Computed values

Formula  Space group  Functional  Result
orthorhombic RbLi2Br2Cl  Cmcm  r2SCAN+rVV10  average volume of rubidium atoms by Bader partitioning 30.5 Å^3; average volume of lithium atoms by Bader partitioning 3.5 Å^3; average volume of bromine atoms by Bader partitioning 44.2 Å^3; average volume of chlorine atoms by Bader partitioning 35.5 Å^3
NbVSb4  Cm  r2SCAN  average volume of niobium atoms by Bader partitioning 15.9 Å^3; average volume of vanadium atoms by Bader partitioning 11.9 Å^3; average volume of antimony atoms by Bader partitioning 25.9 Å^3
monoclinic CuInMo2O8  C2/c  r2SCAN  average volume of copper atoms by Bader partitioning 9.8 Å^3; average volume of indium atoms by Bader partitioning 11.5 Å^3; average volume of molybdenum atoms by Bader partitioning 8.9 Å^3; average volume of oxygen atoms by Bader partitioning 12.2 Å^3
RbK4AuP2  P63/mmc  r2SCAN+rVV10  average volume of rubidium atoms by Bader partitioning 28.7 Å^3; average volume of potassium atoms by Bader partitioning 25.1 Å^3; average volume of gold atoms by Bader partitioning 34.3 Å^3; average volume of phosphorus atoms by Bader partitioning 47.3 Å^3
Ca2Ir2P  C2/c  r2SCAN  average volume of calcium atoms by Bader partitioning 13.6 Å^3; average volume of iridium atoms by Bader partitioning 26.4 Å^3; average volume of phosphorus atoms by Bader partitioning 19.0 Å^3
tetragonal Sr4CaMn2O6S2  P-4m2  r2SCAN  average volume of strontium atoms by Bader partitioning 16.7 Å^3; average volume of calcium atoms by Bader partitioning 15.2 Å^3; average volume of manganese atoms by Bader partitioning 8.6 Å^3; average volume of oxygen atoms by Bader partitioning 13.7 Å^3; average volume of sulfur atoms by Bader partitioning 35.1 Å^3
RbCaInF6  Imma  r2SCAN  average volume of rubidium atoms by Bader partitioning 31.8 Å^3; average volume of calcium atoms by Bader partitioning 11.6 Å^3; average volume of indium atoms by Bader partitioning 11.1 Å^3; average volume of fluorine atoms by Bader partitioning 18.1 Å^3
orthorhombic Y3ZnSi3  Imm2  r2SCAN  average volume of yttrium atoms by Bader partitioning 16.8 Å^3; average volume of zinc atoms by Bader partitioning 19.2 Å^3; average volume of silicon atoms by Bader partitioning 25.7 Å^3